Simulation summary

Q: What does r²SCAN give for orthorhombic VRuRh4 [Cmmm]?
A: The plasma frequency is 5.81 eV, the vF,rms is 4.42 ×10⁵ m/s, the ρ0 × λ is 7.29 ×10⁻¹⁶ Ω m², the min. plasma freq. is 5.20 eV, the Drude plasma energy (maximum over directions) is 6.14 eV and the electrical resistivity times electron mean free path (ρ·λ) for transport along the best axis is 6.63 ×10⁻¹⁶ Ω m².